Computed values

[r2SCAN+rVV10] defect chalcopyrite CdAl2Se4 (I-4): phonon free energy at 50 K = 34 meV/atom, phonon free energy at 100 K = 30 meV/atom, phonon free energy at 200 K = 10 meV/atom, phonon free energy at 298 K = -21 meV/atom, phonon free energy at 600 K = -156 meV/atom, phonon free energy at 1000 K = -393 meV/atom
[r2SCAN+U+rVV10] hexagonal RbNiBr₃ (P6₃/mmc): phonon free energy at 50 K = 18 meV/atom, phonon free energy at 100 K = 10 meV/atom, phonon free energy at 200 K = -20 meV/atom, phonon free energy at 298 K = -62 meV/atom, phonon free energy at 600 K = -235 meV/atom, phonon free energy at 1000 K = -524 meV/atom
[r²SCAN] Ta3Cr3N (Fd-3m): phonon free energy at 50 K = 45 meV/atom, phonon free energy at 100 K = 43 meV/atom, phonon free energy at 200 K = 30 meV/atom, phonon free energy at 298 K = 7 meV/atom, phonon free energy at 600 K = -103 meV/atom, phonon free energy at 1000 K = -308 meV/atom
[r²SCAN] tetragonal Hf₂TiO₆ (P4₂/mnm): phonon free energy at 50 K = 66 meV/atom, phonon free energy at 100 K = 65 meV/atom, phonon free energy at 200 K = 56 meV/atom, phonon free energy at 298 K = 39 meV/atom, phonon free energy at 600 K = -47 meV/atom, phonon free energy at 1000 K = -217 meV/atom